Calculated properties

Within DFT (r2SCAN), PdMgSi (#14) is found to have a reflectivity at 450 nm of 51 %, a reflectivity at 550 nm of 50 %, a reflectivity at 633 nm of 53 % and a reflectivity at 650 nm of 53 %.
Within N12, a neutral vacant Fe site (site 3 of 6) in CoFe14Mn (#65) (32-atom cell, from the pure elements) (remark: doubtful: it includes the strain energy of another functional's geometry) is found to have a ΔEf of 2.3 eV.
GaIrNb6 (#200) was studied in DFT (r2SCAN), where its plasma frequency ωp equals 3.44 eV, its r.m.s. Fermi speed equals 3.08 ×10⁵ m/s and its ρ0λ product equals 14.0 ×10⁻¹⁶ Ω m².
Ta3CrMg3N8 (#166) was studied in r2SCAN + SOC, where its orbital moment of Ta for a-axis magnetisation equals -0.005 μ_B.
Within HSE06 + SOC, conduction electrons in thallium gallium diselenide (TlGaSe2) (#140) is found to have a Seebeck coefficient (1e+18 cm⁻³ doping, 300 K) of -367 μV/K, a Seebeck coefficient (1e+19 cm⁻³ doping, 300 K) of -181 μV/K and a Seebeck coefficient (1e+20 cm⁻³ doping, 300 K) of -59 μV/K.
Within DFT (r2SCAN), Ru4WSc3 (#123) is found to have a net magnetic moment μ of 0.0 Bohr magnetons per atom.
Within DFT (r2SCAN), SnCaTeO6 (#163) is found to have an electron Fröhlich parameter αe of 1.84, an electron-polaron binding energy Eb of 122 meV, an electron polaron effective mass of 0.61 m_0, a Frohlich coupling strength for holes of 5.66 and an average LO phonon energy of 65 meV.
L12 Ir3Ta (#221) (at 8 GPa) was studied in hybrid DFT (HSE06), where its electronic density of states near the Fermi level (within about 0.2 eV) equals 0.210 states/eV per atom and its mean Fermi speed equals 8.682 10⁵ m/s.